MACE-MPA-0 (machine-learned potential) run on Ba1 Ca1 Hf2 O6 (I-42m, No. 121) finished: unit cell volume = 279.9 Å³, number of formula units Z = 2
DFT-r2SCAN run on Al1 In1 S2 (I4/mcm, No. 140) finished: volume of the unit cell = 373.1 Å³, number of formula units Z = 4
DFT-HSE06 run on Ag4 Cd1 Cu1 (C2/m, No. 12) finished: unit cell volume (Z = 2) = 207.2 Å³
DFT-r2SCAN run on H4 N1 Na1 (Cc, No. 9) finished: unit cell volume (Z = 4) = 228.5 Å³
DFT-PBEsol run on CdSnGePAs (P1) finished: cell volume V (Z = 1) = 117.7 Å³, volume per atom = 23.55 Å³
MACE-MPA-0 (machine-learned potential) run on Ge1 Si7 (Cmm2, No. 35) finished: unit-cell volume = 349.2 Å³, number of formula units Z = 2
DFT-r2SCAN run on B1 Fe3 V6 (Cmcm, No. 63) finished: conventional cell volume = 480.4 Å³, number of atoms in the cell = 40, volume per atom = 12.01 Å³
DFT-PBEsol run on TaNiAl (P-6m2) finished: volume of the conventional unit cell (Z = 1) = 42.46 Å³
r²SCAN+rVV10 run on Ni(IO3)2 (P21) finished: volume of the unit cell = 249.8 Å³, number of formula units Z = 2, volume per atom = 13.88 Å³
DFT-r2SCAN run on B1 C2 Mo6 (P-31m, No. 162) finished: cell volume = 113.9 Å³, number of formula units Z = 1
PET-OMat-S (machine-learned potential) run on Ta2PbSiGe4 (P-42m) finished: unit cell volume (8 atoms) = 214.0 Å³
MEAM (force field) run on Li (Fm-3m) finished: volume of the unit cell (4 atoms) = 85.03 Å³
r²SCAN+rVV10 run on Pb1 Ta2 Te4 (R-3m, No. 166) finished: unit cell volume (hexagonal axes, Z = 3) = 590.1 Å³
DFT-PBEsol run on Fe3 Mo5 (Cmmm, No. 65) finished: cell volume (16 atoms) = 219.5 Å³
DFT-r2SCAN run on Ga1 Mg14 V1 (Amm2, No. 38) finished: unit cell volume (Z = 2) = 683.5 Å³
DFT-PBEsol run on Cd1 Mg2 Te3 (Cmc21, No. 36) finished: unit cell volume = 807.3 Å³, number of atoms in the cell = 24
DFT-r2SCAN run on Hf1 Mo1 Nb2 (Cmmm, No. 65) finished: unit-cell volume = 146.6 Å³, number of formula units Z = 2, volume per atom = 18.33 Å³
DFT-r2SCAN run on Pt1 Rb1 Si1 (Pnma, No. 62) finished: unit cell volume (Z = 4) = 388.0 Å³
r²SCAN+rVV10 run on Ag2 La1 Si2 (Fmmm, No. 69) finished: unit-cell volume = 390.7 Å³, number of atoms in the cell = 20, volume per atom = 19.54 Å³
DFT-r2SCAN run on Ag3 Ca3 Zn2 (Cmcm, No. 63) finished: cell volume = 744.0 Å³, number of atoms in the cell = 32
DFT-r2SCAN run on Li8Cr3Si6F6 (I4/mmm) finished: cell volume V (46 atoms) = 477.9 Å³
DFT-r2SCAN run on rhenium tetrachloride (Pm-3m, No. 221) finished: unit cell volume = 104.9 Å³, number of formula units Z = 1, volume per atom = 20.98 Å³
DFT-PBEsol run on Au2 Bi2 Sb1 Sn1 (Pmm2, No. 25) finished: unit cell volume = 320.5 Å³, number of atoms in the cell = 12
RPBE run on Al4 La1 (I4/mmm, No. 139) finished: unit cell volume (10 atoms) = 215.7 Å³, volume per atom = 21.57 Å³